Task: estimate the r²SCAN+U+rVV10 result for InMnRbI4 in P21/m.
Answer: calculated direct gap Eg^dir 3.31 eV and calculated fundamental gap including spin–orbit effects 3.03 eV

Task: estimate the r2SCAN result for Au_{i} migration in HZO (HfZrO4) in Pc (ordered ferroelectric, q=+3) (remark: r2SCAN's barrier changed by +0.33 eV from the smaller supercell to the larger, so it may not be converged in the cell's size).
Answer: migration barrier height along [1 0 0] 1.93 eV, upper bound to the energy barrier for 2D migration in the (0 1 0) plane 2.01 eV and upper bound on the 3D migration barrier 3.48 eV

Q: What does r2SCAN give for GaRuBaP in P4/nmm?
A: The avg. Bader charge (Ba) is 1.23 e, the avg. Bader charge (Ru) is -0.13 e, the avg. Bader charge (Ga) is -0.43 e and the avg. Bader charge (P) is -0.67 e.

Task: estimate the optB88-vdW result for Ti2NiTe4 in C2/m.
Answer: DOS within ~0.2 eV of EF 0.619 states/eV per atom

Task: estimate the r2SCAN result for ZrNa2GeS5 in Cmc21.
Answer: Ge quadrupolar coupling constant CQ (absolute value) 49.9 MHz and frequency of the uppermost Ge NQR line 8.27 MHz

Task: estimate the r2SCAN result for AlHf3CN in P-3m1.
Answer: C_abs/V of a small sphere in water (400–700 nm) 15 μm²/μm³ and C_abs/V of a small sphere in water (700–1350 nm) 5.5 μm²/μm³

Task: estimate the r²SCAN+rVV10 result for a vertical SnSe/MoSeS heterostructure of monolayers.
Answer: Eb 21.02 meV/Å², interlayer distance d 3.27 Å and interfacial dipole -0.222 eV

Q: What does r2SCAN give for Ir5TiSc2B2 in P4/mbm?
A: The reflectance at a wavelength of 450 nm is 51 %, the reflectance at a wavelength of 550 nm is 50 %, the reflectance at a wavelength of 633 nm is 51 % and the reflectance at a wavelength of 650 nm is 50 %.

Task: estimate the r2SCAN result for RbCu2VS4 in Ama2.
Answer: powder SHG coefficient 7.86 pm/V, largest second-harmonic generation d coefficient for all-parallel polarisations 12.8 pm/V and Miller coefficient 0.092 pm/V

Q: What does PBEsol give for CdPbS2 in R-3m (under 1.5 GPa pressure)?
A: The atomic volume is 22.0 A^3/atom.

Q: What does r2SCAN give for GaCoFe in I4mm?
A: The shear modulus of elasticity is 71.1 GPa, the modulus of elasticity in tension is 186 GPa, the lateral contraction ratio ν is 0.30, the volumetric mass density is 8.41 g/cm^3, the bulk modulus B is 158 GPa and the universal elastic anisotropy (AU) is 1.7.

Task: estimate the PBEsol result for Ta2K2SeS3 in P3m1.
Answer: frequency of the lowest Γ-point optical mode (negative values denote imaginary frequencies) 39.44 1/cm

Task: estimate the r²SCAN+rVV10 result for Y4SbAs3 in Cmmm.
Answer: E_form -1.70 eV per atom

Q: What does MACE-MPA-0 (machine-learned potential) give for the (010) face of Ti2Ga2O7 in P21/c (thickness t = 9.8 Å)?
A: The surface energy γ is 0.74 J/m2.

Task: estimate the HSE06 result for a F dopant on a Se site in Ba2TeSe2 in I4/mmm (remark: further charges may be stable).
Answer: ε(+/-) − Ev 0.88 eV and Ec − ε(+/-) 1.09 eV

Q: What does r2SCAN give for In2Rh3Mn in Cmmm?
A: The manganese electric field gradient (Vzz) is 0.49 ×10²¹ V/m², the ηQ(Mn) is 0.22, the Mn quadrupolar coupling constant CQ (absolute value) is 3.88 MHz and the frequency of the uppermost Mn NQR line is 1.15 MHz.